DFT results

Task: estimate the vdW-DF2 result for a nanosheet of monoclinic V$_2$MoS$_6$ in #12 (N = 2 layers).
Answer: workfunction 5.79 eV

Q: What does r2SCAN+rVV10 give for melt-quenched amorphous Sn$_{0.4}$Zn$_{0.36}$In$_{0.24}$O$_{1.52}$ (remark: a learned potential made the glass; this method failed its lab check; its conductivities tend to be low)?
A: The 100 K thermal conductivity by the Allen-Feldman (AF) method is 0.449 W/m-K, the 150 K thermal conductivity by the Allen-Feldman (AF) method is 0.591 W/m-K, the 200 K thermal conductivity by the Allen-Feldman (AF) method is 0.688 W/m-K, the 250 K thermal conductivity by the Allen-Feldman (AF) method is 0.755 W/m-K, the 400 K thermal conductivity by the Allen-Feldman (AF) method is 0.858 W/m-K and the 500 K thermal conductivity by the Allen-Feldman (AF) method is 0.889 W/m-K.